Calculated properties

DFT-HSE06 run on double perovskite Ca₂AlTaO₆, (10-1) surface, a half-occupied layer of O termination above a half-occupied layer of O, O, Ca₂AlTa, O and 2 O, from the bulk band edges finished: surface ionisation energy = 7.9 eV